Calculated properties

r²SCAN gives GeBi$_{2}$Se$_{2}$Te$_{2}$ (R-3m, No. 166) a unit cell volume (hexagonal axes, 21 atoms) of 603.6 Å³. r2SCAN+rVV10 gives CsPbAsS$_{4}$ (P2$_{1}$, No. 4) a unit cell volume (Z = 2) of 404.7 Å³. SevenNet-0 (machine-learned potential) predicts that Y$_{4}$Ge$_{2}$N (I4/mmm, No. 139) has a unit cell volume (14 atoms) of 318.7 Å³. HSE06+D3 predicts that LaSbS2Br2 (P21/c) has a unit cell volume (48 atoms) of 1280 Å³. PET-OMat-S+D3(BJ) (machine-learned potential) gives HfSSe (P21/m) a unit cell volume of 138.6 Å³ and a number of atoms in the cell of 6. r2SCAN+SOC gives the francium rubidium silver telluride FrRbAg$_{2}$Te$_{2}$ (P-3m1, No. 164) a unit cell volume (6 atoms) of 220.6 Å³ and a volume per atom of 36.76 Å³. GGA-PBEsol predicts that MgScPtAu (F-43m) has a unit cell volume of 274.8 Å³ and a number of formula units Z of 4. r²SCAN predicts that the hafnium titanium nitride HfTi$_{2}$N$_{3}$ (C2/m, No. 12) has a unit cell volume of 247.2 Å³ and a number of formula units Z of 4. GGA-PBEsol predicts that In$_{4}$P$_{2}$BiSb (Cm, No. 8) has a unit cell volume (Z = 2) of 489.2 Å³ and a volume per atom of 30.57 Å³. GGA-PBEsol gives intermetallic Ca$_{2}$Pd$_{3}$Al (R-3m, No. 166) a unit cell volume (hexagonal axes, Z = 3) of 331.4 Å³. GGA-PBE predicts that the barium calcium hafnium oxide BaCaHf$_{2}$O$_{6}$ (P4/mmm, No. 123) has a unit cell volume of 142.9 Å³ and a number of atoms in the cell of 10. GGA-PBEsol gives Ca (Im-3m) a unit cell volume of 81.10 Å³ and a number of atoms in the cell of 2. GGA-PBEsol gives Au$_{4}$Cu$_{2}$ZrPbTe$_{8}$ (Amm2, No. 38) a unit cell volume (Z = 2) of 956.6 Å³ and a volume per atom of 29.89 Å³. GGA-PBEsol gives La$_{2}$TaN$_{3}$O (Immm, No. 71) a unit cell volume (14 atoms) of 204.1 Å³ and a volume per atom of 14.58 Å³. r²SCAN gives SnAs$_{2}$Se$_{2}$Te$_{2}$ (I-4m2, No. 119) a unit cell volume of 378.0 Å³ and a number of formula units Z of 2. r2SCAN+rVV10 gives Sr$_{2}$BrCl$_{3}$ (Amm2, No. 38) a unit cell volume of 411.1 Å³, a number of formula units Z of 2 and a volume per atom of 34.26 Å³.